| crystal | space group | case | functional | remark | result |
|---|---|---|---|---|---|
| NiMgF6 | R-3, no. 148 | - | r2SCAN+U | - | vibrational free energy (50 K) 65 meV/atom; vibrational free energy (100 K) 63 meV/atom; vibrational free energy (200 K) 55 meV/atom; vibrational free energy (298 K) 38 meV/atom; vibrational free energy (600 K) -48 meV/atom; vibrational free energy (1000 K) -218 meV/atom |
| Cu7InO4 | C2/m, no. 12 | point defect N_O (3-fold site), with 25% nitrogen | r2SCAN | - | lattice constant a 6.696 Å; lattice constant b 5.727 Å; lattice constant c 8.688 Å; mean distance from the doped site to its 3 nearest neighbours 1.819 Å; change in volume per atom -3.934 % |
| GaInCu2Te4 | I-42m, no. 121 | evaluated at temperature T = 300 K | r2SCAN+rVV10 | - | cubic forces at classical thermal displacements percent of harmonic 21; four phonon percent of heat carrying phonons scattering 17; tunnelling percent of conductivity 1 |
| YInS3 | R3c | - | r2SCAN | - | mean electronic relative permittivity 6.731; long-wavelength refractive index (mean over directions) 2.594; birefringence (extraordinary less ordinary index) -0.007 |
| GaN | - | Cd_Ga-P_N pair | HSE06 | Cd_Ga–P_N can rearrange into a lower defect | net spin moment (charge 0) 1 μB; net spin moment (charge -1) 0 μB |
| Cr5Mo11 | Pm, no. 6 | - | r2SCAN | - | mean Bader basin volume (Mo) 15.9 Å³; mean Bader basin volume (Cr) 12.3 Å³ |
| TaP | P-6m2, no. 187 | spin-orbit: if heavy | the Boltzmann equation for a metal (r2SCAN, scaled by Ziman's formula, with PBEsol's spin-orbit correction) | - | phonon-limited resistivity at 77 K by Ziman's formula in r2SCAN, with any correction for spin-orbit coupling 3.15 μΩ cm |
| AgPtSc2 | Fm-3m, no. 225 | - | r2SCAN | - | states at the Fermi level 0.62 per eV per atom |
| Al2HgSe4 | Fd-3m, no. 227 | p-type conduction | r2SCAN with spin–orbit coupling | The undoped crystal's own electrons and holes change the coefficient by 10 μV/K or more up to 10¹⁸ per cm³ at 900 K, and the second set's often at heavier doping and lower temperature too. Those values hang on the gap, and on giving electrons and holes the same relaxation time. r2SCAN usually makes a gap too narrow. HSE06 gives these bands a gap of 1.27 eV | Seebeck coefficient at 600 K (doping 1e+18 per cm³) 694 μV/K; Seebeck coefficient at 600 K (doping 1e+19 per cm³) 497 μV/K; Seebeck coefficient at 600 K (doping 1e+20 per cm³) 302 μV/K; Seebeck coefficient at 600 K (doping 1e+21 per cm³) 119 μV/K |
| amorphous Hf33.33O66.67 | - | point defect Ge_Hf | HSE06 | this method missed its lab check; a learned potential made the glass | standard deviation over sites of the vertical level above valence band (charge +1 to 0) 0.18 eV; standard deviation over sites of the vertical level above valence band (charge -1 to 0) 0.54 eV; standard deviation over sites of the vertical level above valence band (charge -1 to -2) 0.41 eV; standard deviation over sites of the vertical level above valence band (charge -2 to -1) 0.35 eV |
| KGaOSe | Pmm2 | - | r2SCAN | - | lattice constant a 3.358 Å; lattice constant b 3.948 Å; lattice constant c 6.734 Å; density 3.790 g/cm³; mean distance to the nearest neighbour 2.221 Å |
| Ag2Ni(BO3)2 | C2/m | - | r2SCAN+U | - | mean Bader charge (Ag) 0.88 e; mean Bader charge (Ni) 1.46 e; mean Bader charge (B) 2.41 e; mean Bader charge (O) -1.34 e |
| Rh2Ge | Pnma | - | r2SCAN | - | density of states within about 0.4 eV of the Fermi level 0.677 states/eV per atom |
| BiCs3O4 | Imm2, no. 44 | - | r2SCAN | - | formation energy -1.38 eV per atom |
| Mn2PbI6 | C2/m, no. 12 | - | r2SCAN+U+rVV10 | - | energy above hull 15 meV/atom; density 5.36 g/cm³; formation energy with spin-orbit coupling -0.753 eV/atom |
| VAg3S4 | C2/c, no. 15 | - | r2SCAN | - | volume 22.1 Å³ per atom |
| film of P-4m2 InGaP2(100) [zincblende (110)] on P4mm BaTiO3(110) | - | - | r2SCAN+rVV10 | - | work of separation 1.20 J/m²; shortest distance across 1.97 Å; interface dipole 2.02 eV |
| CoNb3(PO4)6 | P1 | - | r2SCAN+U | - | mean Bader charge (Co) 1.97 e; mean Bader charge (Nb) 3.04 e; mean Bader charge (P) 3.91 e; mean Bader charge (O) -1.44 e |
| HfK2H6 | P-62m, no. 189 | point defect Hf_K | HSE06 | - | transition level above valence band (0/-1) 4.50 eV; transition level below conduction band (0/-1) 0.39 eV |
| BiAl3Pd12 | P4/mmm, no. 123 | - | r2SCAN | - | states at the Fermi level 0.61 per eV per atom |
| CoWGe(10-10) | P-62m, no. 189 | thickness t = 10.4 Å | r2SCAN+rVV10 | doubtful: it includes the strain energy of another functional's geometry | surface energy 2.85 J/m² |
| SnCa2Sb4 | P-4m2, no. 115 | - | r2SCAN+rVV10 | - | nearest neighbours (Sn–Sb) 2.87 Å; nearest neighbours (Sb–Sb) 3.06 Å; nearest neighbours (Ca–Sb) 3.28 Å |
| Ag2SrSiSe2S2 | C2, no. 5 | - | r2SCAN | - | hole mass (along b) 0.31 m_e; hole mass (at 14° from c) 0.35 m_e; hole mass (at 14° from the normal to the bc plane) 0.75 m_e |
| GaAlTi6N2 | Amm2, no. 38 | - | MS1 | doubtful: it includes the strain energy of another functional's geometry | formation energy -1.06 eV per atom |